Computed values

1. V₄O₇F₅ (space group P1): r2SCAN+U d_NN(V–O) 1.60 Å, d_NN(V–F) 1.83 Å
2. BiAuTi₆ (space group Pm-3): r2SCAN closest Ti–Ti contact distance 2.49 Å, d_NN(Ti–Au) 2.88 Å, d_NN(Ti–Bi) 2.93 Å
3. OsTlOCl₄ (space group C2/m): r2SCAN+rVV10 d_NN(Os–O) 1.86 Å, d_NN(Os–Cl) 2.33 Å, d_NN(Tl–Cl) 3.14 Å
4. La₂SrS₂F₄ (space group I4/mmm): r2SCAN d_NN(Sr–F) 2.49 Å, d_NN(La–F) 2.60 Å, d_NN(La–S) 2.93 Å